Computed values

LDA predicts that a (001)-oriented slab of Sc₂NiAl₄Si₂ (~9 Å thick, indexed on the ordered crystal's axes, outermost Sc replaced by Hf) has a work function Φ of 3.83 eV. r²SCAN gives Ba₂Au₃Ga (Fmmm) a density of states at the Fermi level with spin-orbit coupling of 0.63 per eV per atom.